Computed values

## LuCu₄In (F-43m, cubic)
PBE results
unit-cell volume (24 atoms): 372.2 Å³

## ordered In₀.₇₅Ga₀.₂₅As₀.₇₅Sb₀.₂₅ (Pmm2, orthorhombic)
LDA results
unit-cell volume (8 atoms): 220.7 Å³

## Ba₂IrPtIn₄ (Amm2, orthorhombic)
PBEsol results
unit-cell volume: 409.4 Å³
number of atoms in the cell: 16

## Zr₂AuIn₃ (R-3m, rhombohedral)
SOGGA11 results
unit-cell volume (hexagonal axes, Z = 3): 399.7 Å³